First-principles data

- Na2SrPbBr6 (No. 146): MACE-MPA-0 (machine-learned potential) volume of the unit cell (hexagonal axes, 30 atoms) 1049 Å³